First-principles data

At the r²SCAN level, Fe2P (P-62m) shows a Δa/a (%) per 1% ΔV/V of 0.31 and a percentage change in lattice constant c for a volume change of 1% of 0.38.

According to r²SCAN, trigonal barium lanthanum palladium antimonide (BaLaPd2Sb2) (P-3m1) has a minimum optical phonon frequency ω_min at the Γ point (imaginary modes negative) of 50.25 1/cm.

According to SG4, a film with its surfaces parallel to the (110) planes of Ti-Nb-V-Ir compound TiNbVIr (thickness ~13 Å, Pt replacing the outermost Ir atoms) has a N(E) within ~0.2 eV of EF of 0.866 states/eV per atom.

According to r²SCAN, topaz (Al2SiO4F2) has an elastic constant C44 of 134 GPa, an elastic constant C55 of 131 GPa and an elastic constant C66 of 109 GPa.

At the HSE06, on the structure from r2SCAN+rVV10, of the electrons alone, at long wavelengths level, thiospinel CoRh2S4 (Fd-3m) shows a refractive index from the HSE06 hybrid functional of 3.549 and a HSE06-calculated refractive-index anisotropy Δn of 0.000.

According to r2SCAN+rVV10, hexagonal aluminium monoselenide (P-6m2) (at T = 600 K) has a percentage ratio of third-order to harmonic forces under classical thermal sampling of 23, a four-phonon percentage of the total scattering rate of heat-carrying phonons of 21 and a coherences' conductivity κC as a percentage of total lattice thermal conductivity of 1.

At the HSE06 level, Li6WO6 (R-3) shows a calculated VBM–CBM gap of 4.96 eV.

At the r2SCAN+rVV10 level, monoclinic Hf-Zr-Bi compound HfZrBi4 (P2/m) shows a principal EFG component Vzz at the Hf site of 5.76 ×10²¹ V/m², an asymmetry parameter of the electric field gradient at Hf of 0.03, an absolute value of eQV_zz/h at the hafnium nucleus of 469 MHz, a highest ν_NQR(Hf) of 101 MHz, a principal EFG component Vzz at the Zr site of 1.98 ×10²¹ V/m² and an asymmetry parameter of the electric field gradient at Zr of 0.01.